DFT results

| formula | symmetry | method | calculated VBM–CBM gap [eV] |
|---|---|---|---|
| ZrCl2 | P63/mmc | HSE06+D3 | 1.38 |